{"compound": "AgLi2PSe4", "space_group": "I-42m", "method": "vdW-DF3-opt1", "unit-cell volume (Z = 2) [Å³]": 363.4, "volume per atom [Å³]": 22.71}
{"compound": "BaPdIn", "space_group": "No. 12", "method": "r²SCAN", "unit-cell volume [Å³]": 352.2, "number of atoms in the cell": 12}
{"compound": "Y3Hf3TiN8", "space_group": "No. 166", "method": "r²SCAN", "unit-cell volume (hexagonal axes, 45 atoms) [Å³]": 590.4}
{"compound": "CdV2O5Cl2", "space_group": "No. 12", "method": "r²SCAN+rVV10", "unit-cell volume [Å³]": 671.6, "number of atoms in the cell": 40}